Calculated properties

[hybrid DFT (HSE06)] Nd2GaAlO6 [P21/c]: cell volume (20 atoms) = 221.4 Å³
[DFT (r2SCAN)] In3S3Se [I-43m, cubic]: cell volume (56 atoms) = 1303 Å³
[r2SCAN+D3(BJ)] AgC6F5 [Cmcm, orthorhombic]: cell volume (Z = 4) = 601.5 Å³
[DFT (PBE)] Ba2O9Sn3Sr [P-3m1, trigonal]: cell volume (15 atoms) = 216.5 Å³